First-principles data

CaAgInF6 (space group P42nm) by r²SCAN (remark: signs depend on the cell's orientation) -> second-harmonic coefficient (d31) -0.74 pm/V, second-harmonic coefficient (d33) 0.20 pm/V
YAsO3 (space group R3m) by r²SCAN (remark: signs depend on the cell's orientation) -> second-harmonic coefficient (d22) 2.57 pm/V, second-harmonic coefficient (d33) 2.57 pm/V, second-harmonic coefficient (d31) -0.51 pm/V
Sr2BiAlS5 (space group Cmc21) by r²SCAN (remark: signs depend on the cell's orientation) -> second-harmonic coefficient (d32) 5.66 pm/V, second-harmonic coefficient (d33) 2.40 pm/V, second-harmonic coefficient (d31) -0.16 pm/V
Zr3O3N2 (space group Cm) by r²SCAN (remark: signs depend on the cell's orientation) -> second-harmonic coefficient (d12) -7.77 pm/V, second-harmonic coefficient (d13) 6.17 pm/V, second-harmonic coefficient (d33) 1.99 pm/V, second-harmonic coefficient (d11) -1.48 pm/V, second-harmonic coefficient (d32) -0.75 pm/V, second-harmonic coefficient (d31) -0.39 pm/V
La3NbO7 (space group C2221) by r²SCAN (remark: signs depend on the cell's orientation) -> second-harmonic coefficient (d14) 0.03 pm/V
In4Sn3O12 (space group P1) by r²SCAN (remark: signs depend on the cell's orientation) -> second-harmonic coefficient (d33) 0.36 pm/V, second-harmonic coefficient (d16) 0.31 pm/V, second-harmonic coefficient (d11) 0.30 pm/V, second-harmonic coefficient (d12) 0.20 pm/V, second-harmonic coefficient (d14) -0.17 pm/V, second-harmonic coefficient (d13) -0.13 pm/V
BiTa3(PO4)6 (space group R3) by r²SCAN (remark: signs depend on the cell's orientation) -> second-harmonic coefficient (d33) -0.98 pm/V, second-harmonic coefficient (d11) -0.68 pm/V, second-harmonic coefficient (d22) 0.44 pm/V, second-harmonic coefficient (d31) 0.42 pm/V
BaSrTi2O6 (space group I4mm) by r²SCAN (remark: signs depend on the cell's orientation) -> second-harmonic coefficient (d33) 12.4 pm/V, second-harmonic coefficient (d31) 8.61 pm/V